DFT results

Ba1 S2 Sn1 (Pmc21) by HSE -> theoretical least direct gap 1.24 eV, theoretical band gap with spin-orbit coupling 1.16 eV, theoretical least direct gap with spin-orbit coupling 1.23 eV [measured: Ba1 S2 Sn1 (monoclinic, P21/c): band gap = 2.4 eV]